Calculated properties

monoclinic C10H16O3 (P2_1, monoclinic) was studied in r2SCAN+rVV10, where its nearest neighbours (C–H) equals 1.09 Å and its nearest neighbours (C–O) equals 1.21 Å.
Within r2SCAN meta-GGA, tetragonal copper magnesium aluminum selenide CuMg2AlSe4 (I-42m, tetragonal) is found to have a nearest neighbours (Al–Se) of 2.40 Å, a nearest neighbours (Cu–Se) of 2.46 Å and a nearest neighbours (Mg–Se) of 2.56 Å.
Within r2SCAN+U+rVV10, monoclinic potassium sodium iron chloride KNaFe2Cl6 (C2/c, monoclinic) is found to have a nearest neighbours (Fe–Cl) of 2.27 Å, a nearest neighbours (Na–Cl) of 2.74 Å and a nearest neighbours (K–Cl) of 3.16 Å.
CuAu-ordered GaAs0.5P0.5 (P-4m2, tetragonal) was studied in r2SCAN meta-GGA, where its nearest neighbours (Ga–P) equals 2.38 Å and its nearest neighbours (Ga–As) equals 2.43 Å.
orthorhombic strontium calcium molybdenum nitride Sr2CaMoN4 (Pmn2_1, orthorhombic) was studied in r2SCAN meta-GGA, where its nearest neighbours (Mo–N) equals 1.83 Å, its nearest neighbours (Ca–N) equals 2.24 Å and its nearest neighbours (Sr–N) equals 2.39 Å.
monoclinic cerium praseodymium samarium nitride Ce2PrSmN4 (P2/m, monoclinic) was studied in r2SCAN meta-GGA, where its nearest neighbours (Ce–N) equals 2.49 Å, its nearest neighbours (Sm–N) equals 2.56 Å and its nearest neighbours (Pr–N) equals 2.60 Å.
Within r2SCAN meta-GGA, orthorhombic Ti-Zn-Ga compound Ti2Zn3Ga (Pmm2, orthorhombic) is found to have a nearest neighbours (Zn–Zn) of 2.41 Å, a nearest neighbours (Zn–Ga) of 2.45 Å, a nearest neighbours (Ti–Ga) of 2.82 Å and a nearest neighbours (Ti–Zn) of 2.82 Å.
Within r2SCAN meta-GGA, rhombohedral sodium dysprosium plutonium sulfide Na4DyPu3S8 (R-3m, rhombohedral) is found to have a nearest neighbours (Dy–S) of 2.76 Å, a nearest neighbours (Pu–S) of 2.80 Å and a nearest neighbours (Na–S) of 2.93 Å.
Within r2SCAN meta-GGA, K2Ag2GeS4 (Fddd) is found to have a nearest neighbours (Ge–S) of 2.23 Å, a nearest neighbours (Ag–S) of 2.41 Å and a nearest neighbours (K–S) of 3.24 Å.
Within r2SCAN+rVV10, triclinic C7H9BrClNO4 (P-1, triclinic) is found to have a nearest neighbours (H–N) of 1.03 Å, a nearest neighbours (C–H) of 1.08 Å, a nearest neighbours (C–C) of 1.38 Å, a nearest neighbours (O–Cl) of 1.44 Å and a nearest neighbours (C–Br) of 1.90 Å.
tetragonal Mo-Rh-Ir compound Mo5RhIr4 (P4/mmm, tetragonal) was studied in r2SCAN meta-GGA, where its nearest neighbours (Mo–Ir) equals 2.74 Å, its nearest neighbours (Ir–Ir) equals 2.75 Å, its nearest neighbours (Mo–Mo) equals 2.75 Å and its nearest neighbours (Rh–Rh) equals 2.75 Å.
orthorhombic Pu2ClF6 (Immm, orthorhombic) was studied in r2SCAN+U, where its nearest neighbours (Pu–F) equals 2.28 Å and its nearest neighbours (Pu–Cl) equals 2.71 Å.
Within r2SCAN+rVV10, monoclinic Tl2NbI4Br2 (C2/m, monoclinic) is found to have a nearest neighbours (Nb–Br) of 2.51 Å, a nearest neighbours (Nb–I) of 2.82 Å and a nearest neighbours (Tl–Br) of 3.51 Å.
Within r2SCAN meta-GGA, LaRh4In6 (I-42m) is found to have a nearest neighbours (Rh–In) of 2.63 Å and a nearest neighbours (La–Rh) of 3.24 Å.
trigonal Pd-Ag-Bi compound Pd4Ag3Bi2 (P-3m1, trigonal) was studied in r2SCAN meta-GGA, where its nearest neighbours (Pd–Bi) equals 2.83 Å, its nearest neighbours (Ag–Ag) equals 2.84 Å and its nearest neighbours (Pd–Ag) equals 2.85 Å.
Within r2SCAN meta-GGA, tetragonal platinum gallium arsenide Pt5GaAs (P4/mmm, tetragonal) is found to have a nearest neighbours (Pt–As) of 2.53 Å, a nearest neighbours (Pt–Ga) of 2.77 Å and a nearest neighbours (Pt–Pt) of 2.77 Å.
trigonal potassium silver neptunium oxide K3AgNp2O9 (P-3m1, trigonal) was studied in r2SCAN meta-GGA, where its nearest neighbours (Np–O) equals 1.93 Å, its nearest neighbours (Ag–O) equals 2.35 Å and its nearest neighbours (K–O) equals 2.98 Å.
rhombohedral Hf-V-Mo compound Hf2V3Mo (R-3m, rhombohedral) was studied in r2SCAN meta-GGA, where its nearest neighbours (V–Mo) equals 2.55 Å and its nearest neighbours (Hf–V) equals 2.97 Å.
Within r2SCAN meta-GGA, RbCuMnS2 (I-4m2) is found to have a nearest neighbours (Cu–S) of 2.40 Å, a nearest neighbours (Mn–S) of 2.40 Å and a nearest neighbours (Rb–S) of 3.48 Å.
Within r2SCAN meta-GGA, monoclinic magnesium aluminum germanide Mg2AlGe (P2_1/m, monoclinic) is found to have a nearest neighbours (Al–Ge) of 2.67 Å and a nearest neighbours (Mg–Ge) of 2.76 Å.
Within r2SCAN+rVV10, rhombohedral sodium lithium thallium bromide Na3LiTl4Br8 (R-3m, rhombohedral) is found to have a nearest neighbours (Li–Br) of 2.87 Å, a nearest neighbours (Na–Br) of 2.94 Å and a nearest neighbours (Tl–Br) of 3.27 Å.
Within r2SCAN meta-GGA, rhombohedral Ba-Ag-Zn compound BaAg2Zn (R3m, rhombohedral) is found to have a nearest neighbours (Ag–Zn) of 2.71 Å, a nearest neighbours (Ag–Ag) of 2.78 Å and a nearest neighbours (Ba–Ag) of 3.30 Å.
Within r2SCAN meta-GGA, cubic V-Mn-Ir-Zn compound VMnIrZn (F-43m, cubic) is found to have a nearest neighbours (Mn–Zn) of 2.61 Å, a nearest neighbours (V–Ir) of 2.61 Å and a nearest neighbours (V–Mn) of 2.61 Å.
Within r2SCAN meta-GGA, trigonal Hf4CNS2 (P-3m1, trigonal) is found to have a nearest neighbours (Hf–N) of 2.26 Å, a nearest neighbours (Hf–C) of 2.28 Å and a nearest neighbours (Hf–S) of 2.63 Å.
Within r2SCAN meta-GGA, Fe2Pd3 (I4/mmm) is found to have a nearest neighbours (Fe–Pd) of 2.64 Å.
MgCd3O4 (Cmmm) was studied in r2SCAN meta-GGA, where its nearest neighbours (Mg–O) equals 2.18 Å and its nearest neighbours (Cd–O) equals 2.30 Å.
Within r2SCAN meta-GGA, monoclinic Mg-Ag-Al compound Mg5Ag12Al2 (C2/m, monoclinic) is found to have a nearest neighbours (Ag–Al) of 2.70 Å, a nearest neighbours (Ag–Ag) of 2.79 Å and a nearest neighbours (Mg–Ag) of 2.81 Å.
Within r2SCAN meta-GGA, cubic ytterbium palladium boride YbPd3B (Pm-3m, cubic) is found to have a nearest neighbours (Pd–B) of 2.14 Å and a nearest neighbours (Yb–Pd) of 3.02 Å.
trigonal cesium rubidium lead antimonide CsRbPb2Sb2 (P3m1, trigonal) was studied in r2SCAN+rVV10, where its nearest neighbours (Pb–Sb) equals 3.01 Å, its nearest neighbours (Rb–Sb) equals 3.59 Å and its nearest neighbours (Cs–Sb) equals 3.72 Å.
Within r2SCAN meta-GGA, half-Heusler ScNiBi is found to have a nearest neighbours (Ni–Bi) of 2.69 Å and a nearest neighbours (Sc–Ni) of 2.69 Å.
C13H20O7 (P21) was studied in r2SCAN+rVV10, where its nearest neighbours (C–H) equals 1.08 Å and its nearest neighbours (C–O) equals 1.21 Å.
Within r2SCAN meta-GGA, tetragonal titanium iron antimonide Ti10FeSb5 (I422, tetragonal) is found to have a nearest neighbours (Fe–Sb) of 2.62 Å, a nearest neighbours (Ti–Ti) of 2.62 Å, a nearest neighbours (Ti–Fe) of 2.73 Å and a nearest neighbours (Ti–Sb) of 2.75 Å.